* MnGeOS [P4/nmm]: r2SCAN + spin-orbit coupling magnetocrystalline anisotropy K -0.20 MJ/m³, MCA energy -0.082 meV per magnetic atom
* FeCo7 [P4/mmm]: r2SCAN + spin-orbit coupling magnetocrystalline anisotropy K -0.092 MJ/m³, spin magnetization 2.14 T
* CrFe3Ir12 [P4/mmm]: r2SCAN + spin-orbit coupling magnetocrystalline anisotropy K -14.4 MJ/m³, MCA energy -5.0 meV per magnetic atom, spin magnetization 0.13 T
* FeB2 [P63/mmc]: r2SCAN + spin-orbit coupling magnetocrystalline anisotropy K 1.05 MJ/m³, MCA energy 0.15 meV per magnetic atom
* PdPt [I41/amd]: r2SCAN + spin-orbit coupling magnetocrystalline anisotropy K -3.71 MJ/m³, MCA energy -0.35 meV per magnetic atom, spin magnetization 0.34 T
* LiNiPt2 [Cmmm]: r2SCAN + spin-orbit coupling magnetocrystalline anisotropy K 1.76 MJ/m³, MCA energy 0.57 meV per magnetic atom
* VCoRuIr [Pmmm]: r2SCAN + spin-orbit coupling magnetocrystalline anisotropy K 0.58 MJ/m³, MCA energy 0.19 meV per magnetic atom
* Sc3Mn2Si3 [Cmcm]: r2SCAN + spin-orbit coupling magnetocrystalline anisotropy K 0.14 MJ/m³, MCA energy 0.059 meV per magnetic atom
* FePt4Ag [P4/mmm]: r2SCAN + spin-orbit coupling magnetocrystalline anisotropy K 3.24 MJ/m³, MCA energy 1.8 meV per magnetic atom, magnetic anisotropy field H_K 16 T, magnetic hardness parameter 3.89, theoretical maximum energy product 53 kJ/m³, spin magnetization 0.52 T
* O3-KCrS2: r2SCAN + spin-orbit coupling magnetocrystalline anisotropy K -0.043 MJ/m³, MCA energy -0.022 meV per magnetic atom, spin magnetization 0.43 T
* WMo6Cr [P4/mmm]: r2SCAN + spin-orbit coupling magnetocrystalline anisotropy K -0.30 MJ/m³, MCA energy -0.22 meV per magnetic atom
* Fe7GaAl4 [P-3m1]: r2SCAN + spin-orbit coupling magnetocrystalline anisotropy K 0.49 MJ/m³, MCA energy 0.066 meV per magnetic atom, magnetic anisotropy field H_K 0.96 T, magnetic hardness parameter 0.61, theoretical maximum energy product 326 kJ/m³, spin magnetization 1.28 T
* Hf3Fe2Ir [P4/mmm]: r2SCAN + spin-orbit coupling magnetocrystalline anisotropy K -1.27 MJ/m³, MCA energy -0.39 meV per magnetic atom, spin magnetization 0.13 T
* TaV2AuN [P4/mmm]: r2SCAN + spin-orbit coupling magnetocrystalline anisotropy K 2.17 MJ/m³, MCA energy 0.46 meV per magnetic atom
* CaCo2In5 [Immm]: r2SCAN + spin-orbit coupling magnetocrystalline anisotropy K 0.62 MJ/m³, MCA energy 0.34 meV per magnetic atom
* Ba2FeV2O8(OH) [P21/m]: r2SCAN + spin-orbit coupling magnetocrystalline anisotropy K 0.044 MJ/m³, MCA energy 0.057 meV per magnetic atom
* Co2PdPt3 [P4/mmm]: r2SCAN + spin-orbit coupling magnetocrystalline anisotropy K 4.71 MJ/m³, MCA energy 1.2 meV per magnetic atom, magnetic hardness parameter 3.15, theoretical maximum energy product 119 kJ/m³, spin magnetization 0.77 T
* FeF3 [P6/mmm]: r2SCAN + spin-orbit coupling magnetocrystalline anisotropy K 0.12 MJ/m³, MCA energy 0.048 meV per magnetic atom
* SrFeC [P4/nmm]: r2SCAN + spin-orbit coupling magnetocrystalline anisotropy K 0.12 MJ/m³, MCA energy 0.040 meV per magnetic atom
* Ti4GeSe8 [R-3m]: r2SCAN + spin-orbit coupling magnetocrystalline anisotropy K -0.079 MJ/m³, MCA energy -0.037 meV per magnetic atom, spin magnetization 0.07 T
* Cs2TcI6 [Fm-3m]: r2SCAN + spin-orbit coupling magnetocrystalline anisotropy K -0.087 MJ/m³, MCA energy -0.20 meV per magnetic atom
* VCrPt6 [P-6m2]: r2SCAN + spin-orbit coupling magnetocrystalline anisotropy K 1.92 MJ/m³, MCA energy 0.71 meV per magnetic atom, spin magnetization 0.11 T
* TaNb2Fe [I4/mmm]: r2SCAN + spin-orbit coupling magnetocrystalline anisotropy K 1.84 MJ/m³, MCA energy 0.75 meV per magnetic atom
* BaCoRhP2 [I-4m2]: r2SCAN + spin-orbit coupling magnetocrystalline anisotropy K -0.22 MJ/m³, MCA energy -0.13 meV per magnetic atom
* Fr3MoCl6 [P-31c]: r2SCAN + spin-orbit coupling magnetocrystalline anisotropy K 0.044 MJ/m³, MCA energy 0.11 meV per magnetic atom, spin magnetization 0.09 T